First-principles data

Task: estimate the r2SCAN+rVV10 result for Rb2CaPaS4 (P2/m).
Answer: magnetic moment per atom 0.00 Bohr magnetons per atom

Q: What does r2SCAN+rVV10 give for GeTa2O7 (Cm)?
A: The magnetic moment per atom is 0.00 Bohr magnetons per atom.